First-principles data

| Compound | Symmetry | Functional | Result |
|---|---|---|---|
| Zr3InC2 MAX phase | - | r2SCAN | conventional cell volume (12 atoms) 199.7 Å³ |
| tetragonal PtS | - | PET-OMat-S (machine-learned potential) | cell volume 76.06 Å³; number of formula units Z 2 |
| Ge2 O8 Si1 Zr1 | P2/m, No. 10 | SevenNet-l3i5 (machine-learned potential) | volume of the conventional unit cell (Z = 2) 248.5 Å³ |
| Cs1 Mn2 Sb2 | P-3m1, No. 164 | r2SCAN | volume of the unit cell 162.1 Å³; number of atoms in the cell 5 |